DFT results

1. Cr3C2 (Cmcm), Sn substituting for Cr (site 1 of 2), 1 in 18: r²SCAN electronic density of states near the Fermi level (within about 0.4 eV) 0.723 states/eV per atom
2. FeCo3 (R-3m): HSE06 electronic density of states near the Fermi level (within about 0.2 eV) 0.336 states/eV per atom, spin polarization near E_F -40.54 %, maximum atom-resolved spin moment 3.094 Bohr magnetons
3. BaAsBS4 (C2/m): PBEsol directional harmonic mean hole mass ⟨1/m_h*⟩⁻¹ 1.264 m_0, isotropic shear modulus μ (Hill approximation) 8.39 GPa, VRH Young's modulus 22.65 GPa, Poisson's ratio (Voigt–Reuss–Hill average) 0.349, longitudinal acoustic velocity (polycrystalline average) 3.259 km s⁻¹
4. Ca2Pd2Sb (C2/c): r²SCAN elastic shear modulus 26.3 GPa, Young modulus 70.1 GPa, Poisson's ratio (μ) 0.33, crystallographic density D_x 6.12 g cm⁻³, K 69.2 GPa, universal elastic anisotropy index 0.52
5. V3Ru (Cmcm): PET-MAD-S 1.6 (machine-learned potential) enthalpy of formation -0.31 eV atom⁻¹
6. Cs2SiP2 (Ibam): r²SCAN incompressibility 20 GPa
7. Cu2MgSiSe2S2 (C2): r²SCAN (remark: signs depend on the cell's orientation) EO coefficient r22 -0.21 pm/V, EO coefficient r41 -0.15 pm/V
8. YB12 (Fm-3m): r²SCAN total e–ph coupling constant 0.28, Σλ_ν/λ for the three lowest phonon branches (ν = 1–3) 24 %, SC transition temperature (Tc) 0.00 K, anisotropic T_c 0.00 K, phonon-enhanced Sommerfeld coefficient 2.9 mJ/(K² mol of formula units), electronic density of states N(E_F) for both spin directions 0.07 per eV per atom; vs expt.: superconducting temperature = 4.7 K
9. HfFePtAl (F-43m), (110) surface, 8.7 Å film: r²SCAN mean distance to the closest neighbouring atom 2.642 Å, film thickness (nucleus to nucleus) 6.737 Å, minimum distance between any two atoms 2.596 Å
10. Rh2WGa (P4/mmm): r²SCAN principal EFG component V_zz at the Rh site 2.90 ×10²¹ V/m², η_Q(Rh) 0.00, principal EFG component V_zz at the W site 6.41 ×10²¹ V/m², η_Q(W) 0.00, principal EFG component V_zz at the Ga site -2.20 ×10²¹ V/m², η_Q(Ga) 0.00
11. NbCoNiRh (Pmmm): r²SCAN intensity reflection coefficient at 450 nm 66 %, intensity reflection coefficient at 550 nm 65 %, intensity reflection coefficient at 633 nm 66 %, intensity reflection coefficient at 650 nm 66 %
12. Sr2Rh (I4/mcm): r²SCAN incompressibility 35 GPa
13. Zn2SnGeP4 (I-4), (110) facet, ZnSnP2 termination above P, from the bulk band edges: r²SCAN surface ionisation energy 5.32 eV
14. Cs2CoPt2Se4 (Fmmm): r²SCAN+rVV10 shifted to the HSE06 gap refractive index n along [100] at λ = 589 nm 3.06, refractive index for 589 nm light polarised parallel to the b-axis 2.94, refractive index along the c axis at 589 nm 2.84
15. ZrSe5 (Cmcm), conduction-band electrons: HSE06+SOC thermopower at 300 K for a doping level of 1e+18 cm⁻³ -342 μV K⁻¹, thermopower at 300 K for a doping level of 1e+19 cm⁻³ -203 μV K⁻¹, thermopower at 300 K for a doping level of 1e+20 cm⁻³ -64 μV K⁻¹, thermopower at 300 K for a doping level of 1e+21 cm⁻³ -12 μV K⁻¹
16. Sc5MnCu4 (P4/mmm): MACE-MPA-0 (machine-learned potential) min. optical phonon freq. at Γ (imag. as negative) 56.05 cm-1